Computed values

Crystal, Space group, System, Functional, Remark, Result
cubic Bi12GeO20, "I23, cubic", free holes, r2SCAN + SOC, -, maximum S²σ/τ at 300 K 10 ×10¹⁰ W/(m K² s); maximum S²σ/τ at 600 K 20 ×10¹⁰ W/(m K² s); maximum S²σ/τ at 900 K 23 ×10¹⁰ W/(m K² s)
orthorhombic BiVO4(010)/cubic Lu2O3(100) interface, -, -, r2SCAN+rVV10 with HSE06 band edges, -, valence band offset (film relative to the substrate) -0.12 eV; conduction band offset (film relative to the substrate) -2.29 eV
trigonal B3GaSb4, "P3m1, trigonal", -, DFT (r2SCAN), -, formation energy from the elements 0.3 eV/atom
"melt-quenched amorphous Fe–Ta–B (74 at.% Fe, 5 at.% Ta and 21 at.% B)", -, -, DFT (r2SCAN), a learned potential made the glass, ρ 8.122 g cm⁻³; ΔEf 0.013 eV/atom
Ga2TeSe, C2/m, "sheet, 2 layers", rVV10, -, cleavage energy Ecl 0.3 J m-2
tetragonal Sc3TiRh4, "P4/mmm, tetragonal", -, DFT (r2SCAN), -, Ti-site Vzz 0.60 ×10²¹ V/m²; asymmetry parameter of the electric field gradient at Ti 0.00; modulus of the titanium nuclear quadrupole coupling e²Qq/h 3.57 MHz; frequency of the uppermost Ti NQR line 0.765 MHz
monoclinic B2S2O9, "C2, monoclinic", "+1.5% biaxial strain in the (001) plane, other dimensions held", rev-vdW-DF2, -, effective mass of electrons 0.68 m0
tetragonal K2CuAuBr6, "I4/mmm, tetragonal", -, r2SCAN+rVV10, -, mean net atomic charge of K from Bader analysis 0.89 e; mean net atomic charge of Cu from Bader analysis 0.68 e; mean net atomic charge of Au from Bader analysis 0.47 e; mean net atomic charge of Br from Bader analysis -0.49 e
cubic Cu3AsS4, "P-43m, cubic", -, DFT-PBEsol, -, density of states within about 0.2 eV of the Fermi energy 0.308 states/eV per atom
tetragonal ordered Mg0.5Cd0.5SiP2, "I-4, tetragonal", O substitutional on P (O_P), r2SCAN with HSE06 band edges, -, "E_ZPL (hole capture, initial charge 0) 1.25 eV; structural relaxation energy after a defect of charge 0 captures a hole 0.55 eV; mean phonon energy ħω for hole capture at q = 0 27 meV; classical barrier height Eb for nonradiative h⁺ capture at q = 0 0.23 eV; vertical emission energy for radiative hole capture by the 0 state 0.71 eV; emission bandwidth at 300 K for hole capture by a center of charge 0 0.41 eV"
tetragonal ordered CuIn0.5Al0.5Se2, "I-4, tetragonal", interstitial H (H_i), hybrid DFT (HSE06), -, (1-/1+) charge transition level above the VBM 0.98 eV; (1-/1+) charge transition level below the CBM 0.48 eV
K3MgCoBiO6, C2, -, SevenNet-l3i5 (machine-learned potential), -, transverse sound velocity vt of the polycrystalline aggregate 2.892 km s⁻¹; ΘD (elastic) 395.1 K
cubic ordered Mg0.25Cd0.75Te, "P-43m, cubic", -, r2SCAN+rVV10, -, mean atomic volume 34 A^3/atom
chalcopyrite MgGeP2, -, -, DFT (LDA), -, formation energy from the elements -0.3 eV/atom
tetragonal SrCu9Sn4, "I4/mcm, tetragonal", -, DFT (r2SCAN), -, mean atomic volume 16 A^3/atom
Sr2TaO4, I4/mmm, -, DFT (r2SCAN), -, lowest of the three principal plasma energies 0.58 eV; median-to-maximum ratio of the plasma frequencies along the three principal axes 1; solar absorptivity of a planar surface 65 %; visible light transmittance of a film 10 nm thick 94 %; localised surface plasmon Q factor (−ε1/ε2) for 633 nm light 0.00; reflectance (633 nm) 23 %
orthorhombic V9GaGe2, "Pmmm, orthorhombic", -, DFT (r2SCAN), -, 4s orbital population per Ge atom (occupied states) 1.3; band center ε_4s − EF of occupied Ge states -9.64 eV; 4p orbital population per Ge atom (occupied states) 3.3; band center ε_4p − EF of occupied Ge states -3.64 eV
K4MgBr6, R-3c, -, r2SCAN+rVV10, -, average phonon frequency of the K atoms 107 cm-1; average phonon frequency of the Mg atoms 213 cm-1; average phonon frequency of the Br atoms 89 cm-1
Lu2Cr2CSi2, Fmmm, -, hybrid DFT (HSE06), -, mean atomic volume 15 A^3/atom
rhombohedral Li4Y3BiSe8, "R-3m, rhombohedral", -, DFT (r2SCAN), -, 4d orbital population per Y atom (occupied states) 1.8; 6s orbital population per Bi atom (occupied states) 2.0; centroid of the occupied Bi 6s PDOS (E_VBM = 0) -9.76 eV; 6p orbital population per Bi atom (occupied states) 2.2; 4p orbital population per Se atom (occupied states) 4.9; centroid of the occupied Se 4p PDOS (E_VBM = 0) -1.82 eV
C32H28CuN4O8, P-1, -, r2SCAN+rVV10, -, saturation magnetization 0.017 T
Ra2V3HP6O22, P-1, -, r2SCAN+U, -, 2p orbital population per O atom (occupied states) 5.1; centroid of the occupied O 2p PDOS (E_VBM = 0) -4.55 eV
tetragonal LaAg2BiO2Se2, "P4mm, tetragonal", CB electrons, HSE06 + SOC, -, thermopower at 600 K for a doping level of 1e+18 cm⁻³ -410 μV K⁻¹; thermopower at 600 K for a doping level of 1e+19 cm⁻³ -220 μV K⁻¹; thermopower at 600 K for a doping level of 1e+20 cm⁻³ -77 μV K⁻¹
KIrAsO6, P312, -, DFT (r2SCAN), -, modulus of the arsenic nuclear quadrupole coupling e²Qq/h 18.0 MHz; frequency of the uppermost As NQR line 9.02 MHz; O-site Vzz 8.16 ×10²¹ V/m²; asymmetry parameter of the electric field gradient at O 0.76; modulus of the oxygen nuclear quadrupole coupling e²Qq/h 5.05 MHz; frequency of the uppermost O NQR line 1.39 MHz